{"formula": "Sc7Te", "sg": "Cmcm", "case": "Br substituting for Te, 1 in 4", "xc": "r²SCAN+rVV10", "ΔE_sub [eV]": 0.49}
{"formula": "InGaO3", "sg": "R-3", "case": "Mg on In's site", "xc": "HSE", "(+/0) CTL above the VBM [eV]": 0.45, "(+/0) CTL below the CBM [eV]": 2.97, "(0/-) CTL above the VBM [eV]": 0.84, "(0/-) CTL below the CBM [eV]": 2.58}
{"formula": "Ni4Cu3Al", "sg": "Pmm2", "case": "substitutional Sn impurity at the Al site, site fraction 1/4", "xc": "LDA", "DOS within ~0.4 eV of EF [states/eV per atom]": 0.828}
{"formula": "Cu3F8", "sg": "P2_1/c", "xc": "r²SCAN", "Pugh ratio (K/G)": 2.11, "vl [km s⁻¹]": 3.97, "speed of sound (transverse waves) [km s⁻¹]": 2.14, "average sound velocity [km s⁻¹]": 2.39, "Debye temperature (ΘD) [K]": 313, "minimum lattice contribution to the thermal conductivity [W m-1 K-1]": 0.89}
{"formula": "MnWO3F2", "sg": "Cmcm", "xc": "r²SCAN+U", "elastic constant C11 [GPa]": 274, "elastic constant C12 [GPa]": 72.1, "elastic constant C13 [GPa]": 65.4, "elastic constant C22 [GPa]": 131, "elastic constant C23 [GPa]": 72.0, "elastic constant C33 [GPa]": 100}
{"formula": "Ba6Hf3TaMoTcO18", "sg": "P6_3mc", "xc": "r²SCAN", "net spin moment [μ_B/atom]": 0.00}
{"formula": "MgZn5CdO7", "sg": "Cm", "xc": "HSE", "wavenumber of the lowest-lying optical phonon at the Brillouin zone centre (negative if imaginary) [1/cm]": 52.44}
{"formula": "Sc2Al(10-12) surface", "sg": "P6_3/mmc", "xc": "r²SCAN", "E_surf [J/m2]": 1.44}
{"formula": "KRh2As2", "sg": "I4/mmm", "xc": "r²SCAN", "root-mean-square displacement of K along one axis at 298 K [Å]": 0.135, "root-mean-square displacement of Rh along one axis at 298 K [Å]": 0.085, "root-mean-square displacement of As along one axis at 298 K [Å]": 0.090}
{"formula": "NdAuSb", "sg": "P6_3/mmc", "xc": "r²SCAN", "ε′(633 nm)": 9.2, "dielectric loss factor ε″ at 633 nm wavelength": 22}
{"formula": "orthorhombic CuTa2O6", "case": "temperature: 300", "xc": "Boltzmann equation in r²SCAN+U", "remark": "without scattering by spins", "average κ_lat (r2SCAN+U, 300 K) [W m-1 K-1]": 9.53}
{"formula": "Ag5Al7", "sg": "Amm2", "xc": "r²SCAN", "enthalpy of formation [eV atom⁻¹]": 0.00}